Task: estimate the r²SCAN result for CaCs2F4 (I4/mmm).
Answer: modulus of elasticity in shear 16.5 GPa, Young's modulus E 43.3 GPa, Poisson's ratio σ 0.31, mass density 4.23 g/cm³, bulk modulus 37.8 GPa and universal elastic anisotropy index 1.2

Task: estimate the PBEsol result for Mg2Pd (I4/mmm) (constrained to the Ti2Pd lattice).
Answer: lowest optical-branch frequency at the BZ center (negative for an imaginary mode) 212.0 cm^-1, 300 K lattice-scattering resistivity in the basal plane 3.950 μΩ·cm, phonon-induced electrical resistivity in the c direction at 300 K 4.702 μΩ·cm, electron-phonon coupling constant λ 0.177 and electron mean free path λ (300 K) 25.49 nm

Task: estimate the r²SCAN+rVV10 result for tetragonal Ti5Si4(101)/cubic iridium(110).
Answer: interface separation energy 5.79 J m⁻², minimum atom–atom distance between film and substrate 2.31 angstrom and contact potential V_c -0.58 eV

Q: What does PET-OMAD-S (machine-learned potential) give for AuPd4 (Immm) ((010) plane strained biaxially by +1%)?
A: The V/N is 15.0 Å3/atom.

Task: estimate the r²SCAN result for CuIr (R-3m).
Answer: V/N 13.1 Å3/atom

Q: What does r²SCAN give for MoO6Sr3 (P21/c) (at a pressure of 6 GPa)?
A: The longest O bond length in the first coordination shell is 1.930 angstrom and the ΔV/V_0 is -4.529 %.

Task: estimate the r²SCAN result for GdNaO4Ti (Pbcm).
Answer: E_hull 13 meV atom⁻¹, energy of cohesion 6.24 eV per atom and mass density 5.49 g/cm³

Task: estimate the r²SCAN+rVV10 shifted to the HSE06 gap result for Cs3Dy2Se6Tb (C2/m).
Answer: refractive index at 589 nm normal to the ab plane 2.36, refractive index for 589 nm light polarised parallel to the b-axis 2.46 and n (E ∥ a, λ = 589 nm) 2.46

Task: estimate the r²SCAN result for In2Rh3Sc (P-3m1).
Answer: Sc 3d orbital occupancy per atom 1.7, occupied Sc 3d band centre relative to E_F -2.98 eV, Rh 4d orbital occupancy per atom 8.5, occupied Rh 4d band centre relative to E_F -2.77 eV, In 5s orbital occupancy per atom 1.0 and occupied In 5s band centre relative to E_F -6.96 eV

Q: What does r²SCAN+U give for Cu2NiTi3(PO4)6 (P1)?
A: The electron DOS effective mass is 5.7 m₀, the effective density of states in the conduction band at 300 K is 3.4e+20 cm^-3, the energy of the next same-spin conduction band above the lowest conduction band is 0.31 eV, the exchange splitting between the conduction band minima of the two spin channels is 1.94 eV, the effective mass of holes is 12 m₀ and the hole density-of-states effective mass is 5.3 m₀.

Task: estimate the PBEsol result for a thin film exposing the (100) face of PtTe5 (around 10 angstroms thick, outermost tellurium swapped out for selenium).
Answer: electronic DOS in a window of about ±0.2 eV centered on the Fermi energy 0.535 states/eV per atom

Q: What does r²SCAN+D3(BJ) give for Ga2Hf2MoV (P-4m2)?
A: The V/N is 16.7 Å3/atom.